Computed values

r2SCAN+D4 predicts that SiPNCl₆ [P1̄, no. 2] has a calculated smallest direct gap of 4.01 eV.
SCAN gives Ba₂SeO [P4/mmm, no. 123] (remark: doubtful: it includes the strain energy of another functional's geometry) an energy relative to the composition-weighted average of BaO and BaSe in their Fm3̄m forms of 332 meV/atom.
r2SCAN+D4 gives ZnSiN2 [R3m] a hole eff. mass (directional harmonic avg.) of 0.690 m_e.
r2SCAN+D4 gives AuBiTe [P3m1, no. 156] a formation energy per atom of -0.11 eV per atom.